Task: estimate the DFT-r2SCAN result for VCrRu (Amm2, orthorhombic).
Answer: Drude plasma frequency 3.85 eV, root mean square (RMS) electron velocity on the Fermi surface 3.36 ×10⁵ m/s, ρλ 13.1 ×10⁻¹⁶ Ω m², plasma frequency along the direction where it is lowest 2.87 eV, ω_p,max 4.37 eV and electrical resistivity times electron mean free path (ρ·λ) for transport along the best axis 9.84 ×10⁻¹⁶ Ω m²

Task: estimate the r2SCAN+rVV10 result for Sn4Sb2P (R-3m, rhombohedral).
Answer: Drude plasma frequency 4.85 eV, root mean square (RMS) electron velocity on the Fermi surface 8.99 ×10⁵ m/s, ρλ 20.1 ×10⁻¹⁶ Ω m², plasma frequency along the direction where it is lowest 3.66 eV, ω_p,max 5.34 eV and electrical resistivity times electron mean free path (ρ·λ) for transport along the best axis 16.9 ×10⁻¹⁶ Ω m²

Task: estimate the DFT-r2SCAN result for Ba4ZnIn3 (P4/mmm, tetragonal).
Answer: Drude plasma frequency 3.97 eV, root mean square (RMS) electron velocity on the Fermi surface 5.55 ×10⁵ m/s, ρλ 19.5 ×10⁻¹⁶ Ω m², plasma frequency along the direction where it is lowest 3.51 eV, ω_p,max 4.18 eV and electrical resistivity times electron mean free path (ρ·λ) for transport along the best axis 16.8 ×10⁻¹⁶ Ω m²